Calculated properties

r²SCAN predicts that Ca2Ir2GaGe3 (Cm, monoclinic) (remark: metallic, and in good metals electrons carry most of the heat) has a ratio of bulk modulus to shear modulus of 1.84, a speed of sound (longitudinal) of 3.95 km/s, a sound velocity vT (shear mode) of 2.22 km/s, an average sound speed v_avg of 2.47 km/s, a ΘD of 276 K and a minimum lattice thermal conductivity of 0.66 W/mK.

r²SCAN predicts that MgAuSb (F-43m, cubic) has a real part of the dielectric function at 633 nm of 13 and an ε2 at 633 nm of 12.

PET-OMat-S (machine-learned potential) gives TaRu3Si2 (P4/mmm) a minimum optical phonon frequency ω_min at the Γ point (imaginary modes negative) of 48.89 cm^-1.

r²SCAN shifted to the HSE06 gap gives KF4 (P4/mbm) a n(0) of 1.63, a high-frequency relative permittivity of 2.66, a n at 589 nm of 1.69, a long-wavelength refractive-index anisotropy of 0.383, a refractive-index anisotropy at 589 nm of 0.456 and an Abbe value of 14.

r²SCAN predicts that AlV2O4 (001) (I41/amd, tetragonal) (terminated by Al over V2O4 and, on the other side, terminated by V2O4 over Al) has an avg. surface energy γs of 1.96 J m-2 and a mean surface stress (fxx + fyy)/2 (tension positive) of 1.3 N/m.

r²SCAN+rVV10 with HSE06 band edges predicts that R-3m RbTbS2(0001) on Cmcm InPO4(010) (remark: 4f levels left out) has a valence band offset of RbTbS2 with respect to InPO4 of 3.90 eV and a conduction band offset of RbTbS2 with respect to InPO4 of 2.50 eV.

r²SCAN gives TmPtP (P-6m2) an electronic DOS at the Fermi energy of 0.33 per eV per atom.

GAM predicts that MgVCl6 (R-3, rhombohedral) has an electronic DOS in a window of about ±0.2 eV centered on the Fermi energy of 0.699 states/eV per atom, a spin polarisation near the Fermi level of 100 % and a highest spin moment of any atom of 1.312 μ_B.

HSE06+BSE gives CClAs (I4mm, tetragonal) (at p = 1.5 GPa) an Eb^exc of the direct-exciton ground state of 2.224 eV.

r²SCAN gives Fe2Pd5Pt5 (C2/m, monoclinic) an average QTAIM atomic volume of Fe of 9.9 Å³, an average QTAIM atomic volume of Pd of 14.5 Å³ and an average QTAIM atomic volume of Pt of 16.9 Å³.

r²SCAN predicts that TiPd2Zn (I4/mmm, tetragonal) has a magnitude of e²qQ/h at the Pd site of 39.9 MHz, a max. NQR freq. (Pd) of 12.0 MHz, a principal EFG component Vzz at the Zn site of -0.77 ×10²¹ V/m², a Zn quadrupolar asymmetry parameter ηQ of 0.00, a magnitude of e²qQ/h at the Zn site of 2.28 MHz and a max. NQR freq. (Zn) of 0.685 MHz.

r²SCAN gives PdHf3S6 (R-3, rhombohedral) a N(EF) including spin-orbit coupling of 0.09 per eV per atom.

r²SCAN+U predicts that FePtO4 (Cmmm, orthorhombic) has a Fe-3d N(EF) per eV per Fe atom of 0.15, a Pt-5d N(EF) per eV per Pt atom of 0.70 and an O-2p N(EF) per eV per O atom of 0.38.

GGA-PBEsol predicts that Sc4PtAg3 (P4/mmm, tetragonal) has a mean atomic volume of 18.8 Å³/atom.

r²SCAN predicts that rhombohedral perovskite lanthanum gallate has an rms atomic displacement of lanthanum per Cartesian direction at 298 K of 0.072 angstrom, an rms atomic displacement of gallium per Cartesian direction at 298 K of 0.058 angstrom and an rms atomic displacement of oxygen per Cartesian direction at 298 K of 0.088 angstrom.

PBEsol+DMFT at 600 K with a fixed double counting, paramagnetic gives Fe7Ga (I4/mmm) a paramagnetic DMFT band gap of 0.0 eV, a largest unscreened (instantaneous) local moment along one axis within DMFT of 2.62 μ_B and a largest dynamically screened local magnetic moment along a single axis in the paramagnetic phase (DMFT) of 2.33 μ_B.

r²SCAN predicts that Y4Co3Ge8 (Pmm2, orthorhombic) (remark: metallic, and in good metals electrons carry most of the heat) has a ratio of bulk modulus to shear modulus of 2.02, a speed of sound (longitudinal) of 4.99 km/s, a sound velocity vT (shear mode) of 2.73 km/s, an average sound speed v_avg of 3.04 km/s, a ΘD of 344 K and a minimum lattice thermal conductivity of 0.84 W/mK.

r²SCAN gives ScMgPt2 (Cmmm) a ħω_p (intraband, unscreened) of 6.35 eV, a lowest bare plasma energy over all polarisations of 3.30 eV, a position of the lowest plasmon resonance of 11.41 eV, a plasmonic quality factor −ε1/ε2 at 633 nm of 0.87, a solar absorptance of an opaque sample of 30 % and a visible light transmittance of a 10 nm film of 37 %.

r²SCAN with HSE06 band edges predicts that Cl on S's site in Ag2TeS3 (Cc) (site 4a at 0.26 0.46 0.68) has a photoluminescence linewidth at room temperature for recombination of a conduction-band electron with the defect in charge state +1 of 0.42 eV.

HSE predicts that Cu2CdPbS2Se2 (C2, monoclinic) has a mean atomic volume of 23.8 Å³/atom.

HSE gives Si-site Li in 3C-silicon carbide a (-2/-3) triple acceptor level above the valence band of 2.20 eV and a (-2/-3) triple acceptor level below the conduction band of 0.03 eV.

r²SCAN+rVV10 predicts that Ba2CdTe3 (101) (Pnma, orthorhombic) has an E_surf of 0.48 J m-2.

r²SCAN gives Sr2LaBiO6 (R-3, rhombohedral) a principal EFG component Vzz at the Sr site of 7.55 ×10²¹ V/m², a Sr quadrupolar asymmetry parameter ηQ of 0.00, a magnitude of e²qQ/h at the Sr site of 55.7 MHz, a max. NQR freq. (Sr) of 9.28 MHz, a principal EFG component Vzz at the La site of 11.4 ×10²¹ V/m² and a La quadrupolar asymmetry parameter ηQ of 0.00.

r²SCAN+rVV10 predicts that CuSe2Br6 (P-1, triclinic) has a hull distance of 24 meV per atom, an E_coh per atom of 2.25 eV/atom and a volumetric mass density of 4.43 g/cm3.

r²SCAN with HSE06 band edges gives N-site S in Mg2PN3 (Cmc21, orthorhombic) (crystallographic site 8b, atomic coordinates (0.14, 0.2, 0.55)) a zero-phonon line for hole capture in charge state -1 of 2.97 eV, a lattice relaxation energy for hole capture by the -1 charge state of 1.31 eV, an average phonon energy for hole capture in charge state -1 of 73 meV, a lower bound on the electron–phonon coupling strength (Huang–Rhys S) for hole capture at defect charge -1 of 17.9, a classical barrier ΔEb for non-radiative hole capture in the -1 charge state of 0.53 eV and an emission peak energy for radiative hole capture in charge state -1 of 1.66 eV.

r²SCAN+U+rVV10 predicts that NH4MnPO4·H2O (Pnma, orthorhombic) has an electron effective mass of 0.48 m0.

r²SCAN+rVV10 gives Sn6Nb5S16 (Cm, monoclinic) a volumetric mass density of 4.96 g/cm3, a signed distance to the hull of all other phases (positive above) of 20 meV per atom, an E_coh per atom of 4.76 eV/atom and a density of states at the Fermi level of 0.57 per eV per atom.

HSE predicts that Li4MnSnW2O12 (P1, triclinic) has a computed band-gap energy of 2.80 eV.

SCAN predicts that TiNi2Si (P63/mmc) has an electronic DOS in a window of about ±0.2 eV centered on the Fermi energy of 0.631 states/eV per atom.

r²SCAN+rVV10 gives C14H10BrNO2 (P-1) an electron effective mass of 2.60 m0.

r²SCAN gives RuRhPd2 (R3m, rhombohedral) a shear modulus μ of 83.7 GPa, an E of 224 GPa, a Poisson's ratio ν of 0.34, a volumetric mass density of 12.1 g/cm3, a bulk modulus (K) of 233 GPa and a universal anisotropy index A^U of 0.51.

r²SCAN predicts that BaCa4Cu2N4 (P4/ncc, tetragonal) has an incompressibility of 70 GPa.